At the r2SCAN shifted to the HSE06 gap level, Li4PtRhO6 in C2 shows a refractive index at long wavelengths of 2.54, an electronic permittivity of 6.44, a refractive index at 589 nm of 2.27, a birefringence at long wavelengths of 0.471, a birefringence at 589 nm of 0.613 and an onset of direct absorption at 1 per μm of 1.65 eV.